Simulation summary

Crystal	Space group	Case	Theory	Result
CuNiTe	P4/nmm, #129	(001) facet	the study of adsorption in HSE06 (starting from r2SCAN's structures)	adsorption energy of H by HSE06 0.81 eV; adsorption energy of CO by HSE06 -0.65 eV; adsorption energy of H less that of CO by HSE06 1.45 eV
Ga2GeTe	I-42d, #122	(110) facet	the study of adsorption in HSE06 (starting from r2SCAN+rVV10's structures)	adsorption energy of H by HSE06 0.13 eV